DFT results

According to r2SCAN, CaRuInGe2 [No. 62] has a unit cell volume (Z = 4) of 414.2 Å³.